First-principles data

Compound  Theory  Remark  Result
film of Te(10-10) on CuGaS2(110)  r2SCAN+rVV10  -  work of separation W_sep 0.233 J/m2; shortest film–substrate distance 2.61 angstrom; dipole potential step across the interface -0.588 eV
film of AlInAs2(100) [zincblende (110)] on Ba2ZnAs2(110), coincidence cell 2  r2SCAN+rVV10  -  work of separation W_sep 0.750 J/m2; shortest film–substrate distance 2.49 angstrom; dipole potential step across the interface 2.13 eV
film of HfSiO4(110) on MgO(100)  r2SCAN+rVV10  -  work of separation W_sep 0.877 J/m2; shortest film–substrate distance 2.08 angstrom; dipole potential step across the interface 1.27 eV
film of As2Se3(010) on La2Zr2O7(110)  r2SCAN+rVV10  -  work of separation W_sep 0.32 J/m2; shortest film–substrate distance 2.62 angstrom; dipole potential step across the interface 0.36 eV
C2/c LuNbO4(010) on I41/a CaWO4(112)  r2SCAN+rVV10  -  work of separation W_sep 0.96 J/m2; shortest film–substrate distance 2.29 angstrom; dipole potential step across the interface 0.07 eV
film of NdGa2(0001) on La2Zr2O7(110)  r2SCAN+rVV10  this method failed a lab check: work of separation  work of separation W_sep 1.05 J/m2
film of BiOF(001) on CuBr(100)  r2SCAN+rVV10  -  work of separation W_sep 0.30 J/m2; shortest film–substrate distance 2.29 angstrom; dipole potential step across the interface -0.26 eV
film of RhSi(110) on Si(110)  r2SCAN+rVV10  this method failed a lab check: work of separation  work of separation W_sep 2.50 J/m2
film of LaCd(100) on Au(100)  r2SCAN+rVV10  -  work of separation W_sep 3.14 J/m2; shortest film–substrate distance 2.82 angstrom; contact potential difference -2.28 eV
film of Mo(111) on Ni(111)  r2SCAN+rVV10  -  work of separation W_sep 4.13 J/m2; shortest film–substrate distance 2.42 angstrom; contact potential difference -0.962 eV
film of Cs2P3(111) on CuInSe2(101)  r2SCAN+rVV10  -  work of separation W_sep 0.454 J/m2; shortest film–substrate distance 2.22 angstrom; dipole potential step across the interface -1.87 eV
film of Ta2Se3(10-1) on Ba3MgNb2O9(11-20)  r2SCAN+rVV10  this method failed a lab check: work of separation  work of separation W_sep 1.03 J/m2